DFT results

When Zr3MoS4Se2Te2 (space group P1) is calculated with MS0, the electronic density of states near the Fermi level (within about 0.4 eV) is 0.282 states/eV per atom, the spin polarisation near the Fermi level is 38.42 % and the maximum local spin moment is 1.301 μB.
When beta-MoGe₂ is calculated with HSE12s, the electronic density of states near the Fermi level (within about 0.4 eV) is 0.103 states/eV per atom.